DFT results

We ran Stillinger-Weber (force field) on HgCd<sub>4</sub>STe<sub>4</sub> (I-4) and found that its volume of the unit cell (20 atoms) is 638.0 Å³.
We ran DFT (PBEsol) on Cu<sub>2</sub>STe (P-4m2) and found that its volume of the unit cell is 80.43 Å³ and its number of formula units Z is 1.
We ran DFT (r2SCAN) on N<sub>3</sub>S<sub>4</sub>Cl (Cmcm) and found that its volume of the unit cell (Z = 4) is 678.7 Å³ and its volume per atom is 21.21 Å³.
We ran DFT (PBEsol) on Zr4IrCu (Cmmm) and found that its volume of the unit cell (Z = 2) is 225.1 Å³.
When CsNa<sub>2</sub>As (R3m) is calculated with DFT (PBEsol), the volume of the unit cell (hexagonal axes) is 434.5 Å³ and the number of formula units Z is 3.
When Ag<sub>2</sub>HgGeTe<sub>4</sub> (I-42m) is calculated with DFT (r2SCAN), the volume of the unit cell (Z = 2) is 516.7 Å³ and the volume per atom is 32.29 Å³.
We ran rSCAN on Zr<sub>2</sub>PdSi<sub>2</sub> (P4/mbm) and found that its volume of the unit cell (10 atoms) is 169.3 Å³.
When SbNbCl<sub>8</sub> (Cmmm) is calculated with PBE+D3(BJ), the volume of the unit cell is 537.5 Å³, the number of atoms in the cell is 20 and the volume per atom is 26.87 Å³.
When Al<sub>5</sub>InP<sub>5</sub>As (R3) is calculated with GFN1-xTB (tight binding), the volume of the unit cell (hexagonal axes) is 799.8 Å³ and the number of atoms in the cell is 36.
We ran r²SCAN+rVV10 on Zn<sub>3</sub>In<sub>2</sub>F<sub>8</sub> (C2/m) and found that its volume of the unit cell (Z = 2) is 428.2 Å³ and its volume per atom is 16.47 Å³.
We ran DFT (r2SCAN) on ZrTaNi<sub>6</sub> (P-6m2) and found that its volume of the unit cell is 98.88 Å³ and its number of formula units Z is 1.
We ran DFT (PBEsol) on Sc<sub>2</sub>TiIn (P4/mmm) and found that its volume of the unit cell is 83.25 Å³ and its number of formula units Z is 1.